Computed values

r²SCAN gives In3(BF4)2 in R-3m a T_lum (film thickness 10 nm) of 67 %, a hyperbolic window width of 0.56 eV and an interband ε_2 averaged over 800–2500 nm of 2.1.
r²SCAN+rVV10 shifted to the HSE06 gap gives Ag3VSe4 in P-43m an α at 589 nm (direct transitions only) of 3.8 per μm and an ideal PCE at 0.5 μm absorber thickness (direct transitions only) of 16.0 %.
r²SCAN with HSE06 band edges gives a Cl_O center in LuBi3O6 in R-3 (18f (0.02, 0.17, 0.87), growth conditions giving the lowest defect formation energy) (remark: further charges may be stable) a defect formation energy of the +1 charge state for E_F at the valence band edge of -0.29 eV.
r²SCAN gives Li8SiO6 in P6_3cm an EFG tensor eigenvalue V_zz for Si of 1.44 ×10²¹ V/m² and an EFG asymmetry parameter η at the Si site of 0.00.
r²SCAN + spin-orbit coupling predicts that holes in Sr2(SeO4)F2 in C2/c has a S (300 K, doping 1e+18 cm⁻³) of 671 uV/K, a S (300 K, doping 1e+19 cm⁻³) of 472 uV/K, a S (300 K, doping 1e+20 cm⁻³) of 274 uV/K and a S (300 K, doping 1e+21 cm⁻³) of 86 uV/K.
derived from AMSET without the carriers' screening of phonons (r²SCAN's bands fitted to HSE06's, with spin-orbit coupling), and from the phonons' Boltzmann equation (r²SCAN+rVV10) predicts that ordered Hg0.2Cd0.8Te in R3m has a dimensionless figure of merit at 600 K, optimized over hole concentration, with the phonon thermal conductivity scaled from 300 K of 0.443.
r²SCAN with HSE06 band edges gives a Ga_Sr center in SrGa2O4 in P2_1/c (on the 4e position, fractional coordinates 0.22, 0.61, 0.23) a ZPL energy for hole capture by the 0 charge state of 2.79 eV, a Franck–Condon relaxation energy on hole trapping by the 0 charge state of 1.49 eV, an average phonon energy ⟨ħω⟩ for hole trapping at a defect of charge 0 of 44 meV, an emission maximum assuming radiative hole capture by a center of charge 0 of 1.30 eV and an emission FWHM at room temperature for hole capture in charge state 0 of 0.73 eV.
GGA-PBEsol gives PbZn4Se5 in I4/mmm an average volume per atom of 20.6 Å³ per atom.